Calculated properties

* plutonium ruthenium platinum silicide (Pu₂RuPt₃Si₄) (space group P4̄m2, tetragonal): DFT (r2SCAN) unit cell volume (Z = 1) 171.9 Å³
* La3Ni2Ga3 (space group C2/m): DFT (r2SCAN) unit cell volume 356.6 Å³, number of formula units Z 2
* Rh2ZnNiBi8 (space group I4/mmm): HSE03 unit cell volume (Z = 2) 608.1 Å³, volume per atom 25.34 Å³
* GaAlN2 (space group I-42d): DFT (r2SCAN) unit cell volume 174.5 Å³, number of atoms in the cell 16
* BiSnAg₈Ba₄As₆ (space group I4̄2m, tetragonal): DFT (r2SCAN) unit cell volume (40 atoms) 980.4 Å³
* lanthanum gold telluride (LaAuTe) (space group Pnma, orthorhombic): DFT (r2SCAN) unit cell volume (Z = 4) 352.1 Å³
* terbium iron silicide (Tb₃Fe₂Si₃) (space group Cmcm, orthorhombic): DFT-PBE unit cell volume (Z = 4) 592.6 Å³
* Na4NpO5 (space group I4/m): r²SCAN+U unit cell volume (Z = 2) 257.4 Å³
* LaB2 (space group P6/mmm): optB88-vdW unit cell volume (3 atoms) 41.35 Å³
* C₂H₅Cl₃O (space group Pca2₁, orthorhombic): r²SCAN+rVV10 unit cell volume (44 atoms) 598.8 Å³, volume per atom 13.61 Å³
* thulium manganese germanide (TmMn₆Ge₆) (space group P6/mmm, hexagonal): DFT (r2SCAN) unit cell volume (Z = 1) 187.3 Å³
* intermetallic Rh₂NiZn₃ (space group P3̄m1, trigonal): DFT-PBEsol unit cell volume (12 atoms) 151.6 Å³
* zincblende Si₀.₅Ge₀.₅: PW91 unit cell volume 176.3 Å³, number of atoms in the cell 8, volume per atom 22.04 Å³
* HfTiGe2O8 (space group Immm): PET-OMat-S (machine-learned potential) unit cell volume 258.5 Å³, number of formula units Z 2, volume per atom 10.77 Å³
* cobalt carbodiimide (space group P6₃/mmc, hexagonal): hybrid DFT (HSE06) unit cell volume (Z = 2) 70.69 Å³
* InGa3P2Bi2 (space group Amm2): DFT-PBEsol unit cell volume 429.2 Å³, number of formula units Z 2
* technetium iron arsenide (Tc₂FeAs) (space group I4̄, tetragonal): DFT-PBE unit cell volume 447.4 Å³, number of formula units Z 8, volume per atom 13.98 Å³
* cesium lead molybdenum fluoride (CsPbMoF₆) (space group Imma, orthorhombic): r²SCAN+U unit cell volume (Z = 4) 693.0 Å³
* tantalum zirconium vanadium nitride (TaZrVN₃) (space group P6̄, hexagonal): DFT-PBEsol unit cell volume (Z = 1) 65.02 Å³
* gold tantalum oxide (AuTaO₄) (space group P2/c, monoclinic): DFT (r2SCAN) unit cell volume (Z = 2) 150.7 Å³
* TiZr4Zn3 (space group P4/mmm): PET-OMat-S (machine-learned potential) unit cell volume (8 atoms) 153.2 Å³
* SiGe3 (space group P-4m2): LAK unit cell volume (4 atoms) 92.61 Å³
* ZrIn2Al (space group I4/mmm): r²SCAN+D3(BJ) unit cell volume (8 atoms) 162.3 Å³
* ErTlS2 (space group R-3m): hybrid DFT (HSE06) unit cell volume (hexagonal axes, Z = 3) 311.4 Å³